DFT results

ZnPSe (Pmn21), at the lattice parameters of CoPSe by r2SCAN => mean distance to the nearest neighbour 2.156 Å, mean distance from the Zn site to its 6 nearest neighbours 2.345 Å
Zr2SiAsSe2 (P-4m2) by r²SCAN+rVV10 => elastic constant (C11) 183 GPa, elastic constant (C12) 89.4 GPa, elastic constant (C13) 78.9 GPa, elastic constant (C33) 133 GPa, elastic constant (C44) 73.5 GPa, elastic constant (C66) 88.5 GPa
Sc3S4 (C2/m) by r2SCAN => formation energy -2.2 eV per atom
AlGaBiSe4 (P4/nnc) by r²SCAN+rVV10 => bulk over shear modulus 1.25, longitudinal sound speed 3.14 km/s, transverse sound speed 1.95 km/s, mean sound speed 2.15 km/s, Debye temperature 214 K, minimum lattice thermal conductivity 0.44 W/(m K)
Mg2Gd3Sb3O14 (R-3m) by r²SCAN shifted to the HSE06 gap => refractive index at 589 nm (across c) 1.94, refractive index at 589 nm (along c) 1.95
Au3Ba4, (10-11) thin film, approximately 9 Å thick by PBEsol => work function 2.4 eV
SnPt2SrSb (P4/nmm) by r2SCAN => interband ε2 (3 eV) 6.2, interband ε2 (5 eV) 6.5
Rh2MgSr2 (Immm) by r2SCAN => reflectance (450 nm) 44 %, reflectance (550 nm) 46 %, reflectance (633 nm) 49 %, reflectance (650 nm) 49 %
Mg2CdSeTe2 (I-4m2) by HSEsol => calculated band gap 2.2 eV
Pt3PdBa4 (Pmm2) by r2SCAN (remark: metallic, and in good metals electrons carry most of the heat) => bulk over shear modulus 2.52, longitudinal sound speed 2.76 km/s, transverse sound speed 1.41 km/s, mean sound speed 1.58 km/s, Debye temperature 151 K, minimum lattice thermal conductivity 0.32 W/(m K)
Rh2ZrMg (Fm-3m) by r2SCAN => permittivity at 633 nm (ε1) 0.55, permittivity at 633 nm (ε2) 7.8
β′-Mg9Si5, free carriers (electrons) by HSE06+SOC => Seebeck coefficient at 300 K (doping 1e+18 per cm³) -368 μV/K, Seebeck coefficient at 300 K (doping 1e+19 per cm³) -249 μV/K, Seebeck coefficient at 300 K (doping 1e+20 per cm³) -109 μV/K, Seebeck coefficient at 300 K (doping 1e+21 per cm³) -28 μV/K